Computed values

DFT (PBEsol) gives SrAg2Si2 [I4/mmm] a density of states within about 0.2 eV of the Fermi level of 0.292 states/eV per atom, a shear modulus (Hill average) of 47.42 GPa, a Young's modulus (Hill average) of 119.8 GPa, an elastic constant C11 of 145.3 GPa, an elastic constant C12 of 33.54 GPa and an elastic constant C13 of 63.79 GPa. DFT (PBEsol) predicts that Pd has a density of states within about 0.2 eV of the Fermi level of 2.126 states/eV per atom, a mean Fermi velocity of 3.001 10⁵ m/s, a Drude plasma energy (mean over directions) of 7.493 eV and a resistivity times mean free path, ρλ (mean over directions) of 4.075 10⁻¹⁶ Ω m². In the lab, it shows a plasma energy of 5.5 eV. RPBE+D3 gives ordered Sn0.25Ge0.75 [R3m] a density of states within about 0.2 eV of the Fermi level of 0.053 states/eV per atom. PBE+D2 predicts that titanium niobium silicide (TiNbSi4) [Amm2] has a density of states within about 0.2 eV of the Fermi level of 0.413 states/eV per atom. DFT-LDA gives WSiC2 [P-4m2] a density of states within about 0.2 eV of the Fermi level of 0.679 states/eV per atom and a mean Fermi velocity of 3.979 10⁵ m/s. DFT (r2SCAN) predicts that intermetallic RhCoPt2 [C2/m] has a density of states within about 0.2 eV of the Fermi level of 0.923 states/eV per atom, a mean Fermi velocity of 3.951 10⁵ m/s, a spin polarisation near the Fermi level of -33.17 % and a largest spin moment on one atom of 2.226 μB. DFT (PBEsol) predicts that InBP2 [P3m1] has a density of states within about 0.2 eV of the Fermi level of 0.141 states/eV per atom, a shear modulus (Hill average) of 42.90 GPa, a Young's modulus (Hill average) of 110.7 GPa, an elastic constant C11 of 123.2 GPa, an elastic constant C12 of 52.86 GPa and an elastic constant C13 of 54.96 GPa. DFT (PBE) gives Ta2NbCN2 [Amm2] a density of states within about 0.2 eV of the Fermi level of 0.235 states/eV per atom, a shear modulus (Hill average) of 167.4 GPa and a Young's modulus (Hill average) of 421.7 GPa. optB88-vdW predicts that tantalum vanadium molybdenum carbide (Ta2VMoC2) [P3m1] has a density of states within about 0.2 eV of the Fermi level of 0.420 states/eV per atom. DFT (PBEsol) predicts that L12 TiPd3 [Pm-3m] (-0.8% uniaxial strain along [001]) (remark: doubtful) has a density of states within about 0.2 eV of the Fermi level of 0.321 states/eV per atom. DFT (PBE) gives rock-salt ScS [Fm-3m] (+2.25% uniaxial strain along [110]) a density of states within about 0.2 eV of the Fermi level of 0.543 states/eV per atom, a mean Fermi velocity of 6.978 10⁵ m/s, a Drude plasma energy (mean over directions) of 6.391 eV, a resistivity times mean free path, ρλ (mean over directions) of 8.950 10⁻¹⁶ Ω m², an energy relative to the unstrained cell of 3.099 meV/atom and a uniaxial stress, positive in tension of 2.458 GPa. WC predicts that hcp K [P63/mmc] has a density of states within about 0.2 eV of the Fermi level of 0.735 states/eV per atom and a mean Fermi velocity of 7.935 10⁵ m/s. PBEsol+SOC predicts that WNbC2 [P-6m2] has a density of states within about 0.2 eV of the Fermi level of 0.519 states/eV per atom and a mean Fermi velocity of 3.648 10⁵ m/s. DFT (PBE) gives Au [Fm-3m] a density of states within about 0.2 eV of the Fermi level of 0.282 states/eV per atom, a mean Fermi velocity of 13.47 10⁵ m/s, a Drude plasma energy (mean over directions) of 8.974 eV, a resistivity times mean free path, ρλ (mean over directions) of 8.356 10⁻¹⁶ Ω m², a shear modulus (Hill average) of 23.73 GPa and a Young's modulus (Hill average) of 67.42 GPa. Measurements on it find a plasma energy of 9.1 eV (Drude model parameter), a shear modulus of 27 GPa (fcc) and a Young's modulus of 78 GPa (293 K). DFT (PBE) gives intermetallic ScAg2 [I4/mmm] a density of states within about 0.2 eV of the Fermi level of 0.413 states/eV per atom and a mean Fermi velocity of 5.100 10⁵ m/s. DFT (PBE) predicts that titanium tantalum vanadium carbide (Ti2TaVC4) [C2/m] has a density of states within about 0.2 eV of the Fermi level of 0.364 states/eV per atom.